Computed values

NiCu3Au2 in Cmmm, No. 65 | r²SCAN | reflectivity at 450 nm 58 % | reflectivity at 550 nm 65 % | reflectivity at 633 nm 69 % | reflectivity at 650 nm 70 %